r2SCAN+rVV10 predicts that the barium ytterbium manganese selenide BaYbMnSe3 (Cmcm, no. 63) has a nearest neighbours (Mn–Se) of 2.48 Å, a nearest neighbours (Yb–Se) of 2.86 Å and a nearest neighbours (Ba–Se) of 3.28 Å.

r2SCAN predicts that ScPdGa2 intermetallic (Pnma, no. 62) has a nearest neighbours (Pd–Ga) of 2.53 Å and a nearest neighbours (Sc–Ga) of 2.87 Å.

r2SCAN+rVV10 gives the rubidium erbium beryllium selenide RbErBeSe3 (Cmcm, no. 63) a nearest neighbours (Be–Se) of 2.22 Å, a nearest neighbours (Er–Se) of 2.78 Å and a nearest neighbours (Rb–Se) of 3.43 Å.

r2SCAN gives LaY2Sn7 intermetallic (Cmmm, no. 65) a nearest neighbours (Sn–Sn) of 2.99 Å, a nearest neighbours (La–Sn) of 3.16 Å and a nearest neighbours (Y–Sn) of 3.22 Å.